DFT results

Task: estimate the PBEsol result for Na$_2$LiTiCl$_6$ (space group P$\bar{3}$m1, No. 164).
Answer: unit cell volume 244.1 Å³ and number of formula units Z 1

Task: estimate the AM05 result for Ag$_2$Al$_3$ (space group I4/mmm, No. 139).
Answer: unit-cell volume (10 atoms) 165.0 Å³ and volume per atom 16.50 Å³